Simulation summary

Pb4O2SBr2 (C2/m), sheet, layer number N = 1 | HSE06 | E_vac − E_VBM 5.89 eV
Pd2NiSn (Fm-3m), same cell size and shape as Pd2AgSn | PBEsol | density of states N(E) averaged over approximately EF ± 0.2 eV 0.665 states/eV per atom | average electron speed at the Fermi level 5.304 10⁵ m/s | max. atomic spin moment ms 0.000 μB